First-principles data

Crystal, Symmetry, System, Method, Remark, Surface energy σ [J m⁻²]
B2 Cr1 Mn1, "Amm2, No. 38", (113)-oriented surface, r²SCAN, -, 3.10
Cs6 Ga4 Pt1 S10, "P-1, No. 2", (12-1)-oriented surface, r²SCAN, -, 0.23
Nb1 Re5 Ta4, "I4/mmm, No. 139", (100)-oriented surface, r²SCAN, -, 3.40
O9 Sr8, "R-3m, No. 166", (11-26)-oriented surface, r²SCAN, -, 0.78
Ba1 Ca1 Cs4 H8, "P4/nmm, No. 129", (001)-oriented surface, r²SCAN, -, 0.11
B2 Be1 O4, "Pna21, No. 33", (010)-oriented surface, r²SCAN, -, 1.33
Ag2 Al1 In1 Se4, "I-4, No. 82", (101)-oriented surface, r²SCAN+rVV10, -, 0.47
Ge3 Ir1 Sr1, "I4mm, No. 107", "(100)-oriented surface, 11.1 Å film", r²SCAN+SOC, doubtful: it includes the strain energy of another functional's geometry, 0.93